Formula  Symmetry  Case  Theory  Resistivity times mean free path, ρλ (along c) [10⁻¹⁶ Ω m²]
MoIr2Si2  P-3m1  -  r²SCAN  10.23
Ta2Mo3  No. 139  on the lattice of W2Mo3  GGA-PBEsol  8.809
AgAl5  No. 189  -  GGA-PBEsol  5.354
ordered Ru2Ge0.5Si0.5  No. 123  -  GGA-PBEsol  5.533
ThSi2-type yttrium disilicide  -  -  GGA-PBEsol  10.05
Zn4CuSi  P4/mmm  -  r²SCAN  10.85
YCuAs  No. 194  -  r²SCAN  21.29
Hf2MoAl3  No. 166  -  r²SCAN  10.22
BaAg2InSn  No. 119  -  r²SCAN  26.36
Ba2ZnAu  No. 156  -  SG4  18.14